| compound | space group | case | method | remark | result |
|---|---|---|---|---|---|
| cesium cobalt sulfide CsCoS2 | Immm | -2.25% biaxial strain parallel to (100), zero out-of-plane strain | r2SCAN | - | mean nearest-neighbour (NN) spacing 2.518 Å; minimum distance from Co to its nearest neighbors 2.203 Å; longest Co bond length in the first coordination shell 2.214 Å |
| B3As2Sb | P-4m2 | constrained to the B3P2Sb lattice | r2SCAN | - | mean nearest-neighbour (NN) spacing 2.057 Å; As-site bond length averaged over the 4 nearest neighbours 2.032 Å |
| Li3SbS4 (lithium thioantimonate) | P-43m | +1% biaxial strain parallel to (001), zero out-of-plane strain | r2SCAN | - | mean nearest-neighbour (NN) spacing 2.394 Å; minimum distance from Sb to its nearest neighbors 2.358 Å; longest Sb bond length in the first coordination shell 2.358 Å |
| rubidium lithium fluoride RbLi2F3 | Immm | (100)-oriented surface, 9.6 Å thick film | HSE06 | - | mean nearest-neighbour (NN) spacing 2.034 Å; slab thickness between the outermost nuclei 7.899 Å; smallest interatomic separation 1.799 Å |
| rubidium iridium sulfide RbIrS2 | R-3m | constrained to the KIrS2 lattice | r2SCAN | - | mean nearest-neighbour (NN) spacing 2.580 Å; Rb-site bond length averaged over the 6 nearest neighbours 3.117 Å |
| TaRuIrAl | Pmmm | on the lattice of TaRuIrCo | r2SCAN | - | mean nearest-neighbour (NN) spacing 2.677 Å; Al-site bond length averaged over the 12 nearest neighbours 2.693 Å |
| potassium cadmium phosphide K4CdP2 | R-3m | constrained to the K4CdAs2 lattice | PBEsol | - | mean nearest-neighbour (NN) spacing 2.954 Å; average distance from the P site to its first coordination shell 2.411 Å |
| intermetallic YAu2In(10-10) surface | P6_3/mmc | 12.2 Å thick film | r2SCAN | - | mean nearest-neighbour (NN) spacing 2.835 Å; slab thickness between the outermost nuclei 10.70 Å; smallest interatomic separation 2.724 Å |
| CuGePS(11-20) surface | R3m | 9.3 Å thick film | r2SCAN | - | mean nearest-neighbour (NN) spacing 2.231 Å; slab thickness between the outermost nuclei 8.042 Å; smallest interatomic separation 2.161 Å |
| monoclinic V6C5 | C2/m | (110) surface, 12.5 Å film | r2SCAN | - | mean nearest-neighbour (NN) spacing 1.938 Å; slab thickness between the outermost nuclei 11.59 Å; smallest interatomic separation 1.881 Å |
| layered hexagonal MoMgN2 | - | +3% [11-20]/[0001] shear strain | HSE06 | - | mean nearest-neighbour (NN) spacing 2.093 Å; minimum distance from Mo to its nearest neighbors 2.089 Å; longest Mo bond length in the first coordination shell 2.115 Å |
| cesium lutetium oxide CsLuO2 | P6_3/mmc | constrained to the RbLuO2 lattice | r2SCAN | - | mean nearest-neighbour (NN) spacing 2.410 Å; Cs-site bond length averaged over the 6 nearest neighbours 2.916 Å |
| intermetallic TaNiGa(10-10) surface | P-62m | 21.7 Å thick film | r2SCAN | - | mean nearest-neighbour (NN) spacing 2.451 Å; slab thickness between the outermost nuclei 20.35 Å; smallest interatomic separation 2.352 Å |
| In2Sb2S3Te3 | P2/m | +3.6% [100]/[010] shear strain | r²SCAN+D3(BJ) | - | mean nearest-neighbour (NN) spacing 2.704 Å; minimum distance from S to its nearest neighbors 2.528 Å; longest S bond length in the first coordination shell 3.110 Å |
| indium bismuth antimonide In2BiSb | P2_1/m | +1.5% biaxial strain parallel to (100), zero out-of-plane strain | PBEsol | - | mean nearest-neighbour (NN) spacing 3.062 Å; minimum distance from Sb to its nearest neighbors 3.041 Å; longest Sb bond length in the first coordination shell 3.051 Å |
| InB5P3As3 | Cm | +1.5% shear strain between [100] and [010] | r2SCAN | - | mean nearest-neighbour (NN) spacing 2.045 Å; minimum distance from As to its nearest neighbors 2.010 Å; longest As bond length in the first coordination shell 2.498 Å |
| intermetallic ScNiAl4(110) surface | P2_1/m | 7.6 Å thick film | r2SCAN | - | mean nearest-neighbour (NN) spacing 2.477 Å; slab thickness between the outermost nuclei 6.768 Å; smallest interatomic separation 2.298 Å |
| intermetallic MgIrRhAl(110) surface | F-43m | 6.4 Å thick film | r2SCAN | - | mean nearest-neighbour (NN) spacing 2.564 Å; slab thickness between the outermost nuclei 4.824 Å; smallest interatomic separation 2.519 Å |
| MgIr2Zn6 | - | (11-20) film, about 7 Å thick ({10-10} on the underlying hexagonal axes), with Ag for the outermost Zn | PBEsol | - | mean nearest-neighbour (NN) spacing 2.591 Å; height difference Δz between the highest and lowest atoms 6.613 Å; substituent–host nearest-neighbor distance in the film 2.605 Å |
| Lu4AsTe3 | Cmmm | constrained to the Sc4AsTe3 lattice | r2SCAN | - | mean nearest-neighbour (NN) spacing 2.811 Å; Lu-site bond length averaged over the 6 nearest neighbours 2.906 Å |
| Sn2Si3C4Ge | P3m1 | +1% uniaxial strain along [11-20], other dimensions held | r2SCAN | - | mean nearest-neighbour (NN) spacing 2.028 Å; minimum distance from Ge to its nearest neighbors 2.266 Å; longest Ge bond length in the first coordination shell 2.370 Å |
| scandium sodium selenide ScNaSe2 | R3m | constrained to the ScAgSe2 lattice | HSE06 | - | mean nearest-neighbour (NN) spacing 2.652 Å; Na-site bond length averaged over the 4 nearest neighbours 2.757 Å |
| intermetallic BaMgGa3 | - | thin (100)-oriented layer, approx. thickness 14 Å, In instead of the outermost Ga | PBEsol | - | mean nearest-neighbour (NN) spacing 2.831 Å; height difference Δz between the highest and lowest atoms 12.14 Å; substituent–host nearest-neighbor distance in the film 2.752 Å |
| gadolinium silver silicide GdAgSi | P-62m | (10-10)-oriented surface, 18.1 Å thick film | PBEsol | - | mean nearest-neighbour (NN) spacing 2.749 Å; slab thickness between the outermost nuclei 17.07 Å; smallest interatomic separation 2.638 Å |
| InB7P6As2 | P3m1 | +1.6% biaxial strain in the (0001) plane, other dimensions held | r²SCAN+D3(BJ) | - | mean nearest-neighbour (NN) spacing 2.030 Å; minimum distance from P to its nearest neighbors 1.949 Å; longest P bond length in the first coordination shell 1.982 Å |
| CoNi3Ge2 | P4mm | +2.4% biaxial strain in the (001) plane, other dimensions held | r2SCAN | - | mean nearest-neighbour (NN) spacing 2.335 Å; minimum distance from Co to its nearest neighbors 2.305 Å; longest Co bond length in the first coordination shell 2.750 Å |
| intermetallic Ni5Ag3In4 | P3m1 | +4.5% axial strain along [11-20] at fixed cross-section | r2SCAN | - | mean nearest-neighbour (NN) spacing 2.639 Å; minimum distance from Ag to its nearest neighbors 2.634 Å; longest Ag bond length in the first coordination shell 3.349 Å |
| monoclinic gallium(III) sulfide | Cc | at 2 GPa | r2SCAN | doubtful: two programs disagree under PBEsol | mean nearest-neighbour (NN) spacing 2.236 Å; minimum distance from Ga to its nearest neighbors 2.193 Å; longest Ga bond length in the first coordination shell 2.316 Å |
| GeTe2 | Pbcn | +2.25% shear strain between [100] and [001] | r2SCAN | - | mean nearest-neighbour (NN) spacing 2.848 Å; minimum distance from Ge to its nearest neighbors 2.908 Å; longest Ge bond length in the first coordination shell 3.188 Å |
| Zn4HgSTe4(100) surface | Imm2 | 4.3 Å thick film | HSE06 | - | mean nearest-neighbour (NN) spacing 2.483 Å; slab thickness between the outermost nuclei 3.290 Å; smallest interatomic separation 2.290 Å |
| strontium zirconium titanium oxide Sr2ZrTiO6 | C2/m | +1.6% biaxial strain parallel to (001), zero out-of-plane strain | r2SCAN | - | mean nearest-neighbour (NN) spacing 2.114 Å; minimum distance from Sr to its nearest neighbors 2.572 Å; longest Sr bond length in the first coordination shell 2.701 Å |
| intermetallic Ti3Ni2Ga3 | P-62m | constrained to the Ti3Ru2Ga3 lattice | r2SCAN | - | mean nearest-neighbour (NN) spacing 2.612 Å; Ni-site bond length averaged over the 11 nearest neighbours 2.687 Å |